DFT results

With N12, we obtain for calcium ruthenium trioxide (CaRuO3) (P6322) a cell volume of 130.9 Å³, a number of formula units Z of 2 and a volume per atom of 13.09 Å³.
Calculations on Ba2CaCuV2F14 (C2/c) with r2SCAN+U yield a cell volume (80 atoms) of 1098 Å³.
With LDA, we obtain for K2SnBr3I3 (Fmm2) a cell volume (36 atoms) of 1237 Å³.
With GGA-PBEsol, we obtain for WZnSi2 (I-4m2) a cell volume (Z = 2) of 110.1 Å³ and a volume per atom of 13.76 Å³.